Hf3Sc2Si3 (P6_3/mcm) was studied in r2SCAN meta-GGA, where its crystallographic density Dx equals 7.99 g/cm3, its ΔE vs. competing phases equals 37 meV atom⁻¹, its energy of cohesion equals 5.95 eV atom⁻¹ and its total DOS at the Fermi energy equals 0.38 per eV per atom.
Within r²SCAN+U+rVV10, Br2Co2O5Sr3 (Imm2) is found to have a crystallographic density Dx of 5.27 g/cm3 and a ΔE vs. competing phases of 21 meV atom⁻¹.
Within r²SCAN+rVV10, a-PbO-Bi2O3-WO3 (molar ratio 57.1:24.2:18.6) (remark: a learned potential made the glass) is found to have a mass density ρm of 8.24 g/cm3.
Within r2SCAN meta-GGA, V5AlC2 (Immm) is found to have a crystallographic density Dx of 5.55 g/cm3, a ΔE vs. competing phases of 90 meV atom⁻¹, an energy of cohesion of 5.71 eV atom⁻¹ and a total DOS at the Fermi energy of 0.47 per eV per atom.